Computed values

When Na₂UPu₂S₆ (C2/m, no. 12) is calculated with r²SCAN+rVV10, the calculated energy band gap is 0.27 eV.
We ran r2SCAN on K₆U₂Mo₄O₂₁ (P-1, no. 2) and found that its 45 component of the elastic stiffness tensor in Voigt notation is 2.4 GPa, its 46 component of the elastic stiffness tensor in Voigt notation is -1.2 GPa and its 56 component of the elastic stiffness tensor in Voigt notation is 4.7 GPa.
We ran r²SCAN+U on MgNiFe₄O₈ (R3m, no. 160) and found that its 11 component of the elastic stiffness tensor in Voigt notation is 303 GPa, its 12 component of the elastic stiffness tensor in Voigt notation is 134 GPa, its 13 component of the elastic stiffness tensor in Voigt notation is 122 GPa, its 33 component of the elastic stiffness tensor in Voigt notation is 291 GPa, its 44 component of the elastic stiffness tensor in Voigt notation is 62.3 GPa and its 14 component of the elastic stiffness tensor in Voigt notation is 17.9 GPa.
We ran r²SCAN+rVV10 on ZrOS(110) covered by ZrN(100) and found that its shortest interatomic distance across the interface is 2.23 angstrom and its interface dipole is -1.89 eV.
We ran rev-vdW-DF2 on VSnSe₃Te (Cm, no. 8) and found that its mean atomic volume is 25.1 Å^3/atom.
We ran r2SCAN on HfNi₄B₄ (P4₂/nmc, no. 137) and found that its Fermi-level density of states is 0.44 per eV per atom.
We ran r²SCAN+rVV10 shifted to the HSE06 gap on C₁₇H₁₄Cl₂O₃ (P-1, no. 2) and found that its calculated absorption edge offset above Eg is 0.02 eV, its direct-transition absorption onset at α = 10 × 10⁴ cm⁻¹ is 2.78 eV, its direct contribution to the absorption coefficient at 589 nm is 0.00 per μm and its ideal PCE at 0.5 μm absorber thickness (direct transitions only) is 5.9 %.
We ran r2SCAN on Pt on the Co site (Pt_Co) (site 1 of 3) in Sc₆IrCo₅ (C2/m, no. 12) (1 in 15) (remark: doubtful) and found that its total spin magnetic moment of the cell is 3.897 μB.
We ran r2SCAN on Ti4RuRh3 (P4/mmm) and found that its mean atomic volume is 14.7 Å^3/atom.
When Cs₄Mg₃Cl₁₀ (I4/mmm, no. 139) is calculated with r²SCAN+rVV10, the energy above the convex hull is 7 meV/atom, the cohesive energy is 3.62 eV/atom and the density is 3.38 g cm⁻³.
We ran r²SCAN with HSE06 band edges on F on the O site (F_O) in LaAsO₄ (I4₁/a, no. 88) and found that its (+/-) defect level above the top of the valence band is 3.42 eV and its (+/-) defect level below the bottom of the conduction band is 2.85 eV.
We ran r2SCAN on CoPtNi₂Si₅ (Imm2, no. 44) and found that its mean atomic volume is 13.3 Å^3/atom.